Computed values

compound & space group & method & result \\
\hline
nickel(II) hexachlorostannate(IV) (NiSnCl$_6$) & P-31c & r²SCAN+U+rVV10 & Néel temperature T$_N$ 3.2 K; magnetic transition temperature from mean-field theory (MFT) 4.0 K; Curie-Weiss temperature θ$_{CW}$ -3.0 K; total magnon bandwidth W$_{mag}$ 1.1 meV \\
AsNiTi & P-62m & r2SCAN & Néel temperature T$_N$ 332 K; magnetic transition temperature from mean-field theory (MFT) 407 K; Curie-Weiss temperature θ$_{CW}$ 107 K; total magnon bandwidth W$_{mag}$ 328 meV; maximum magnon propagation speed 77 km/s \\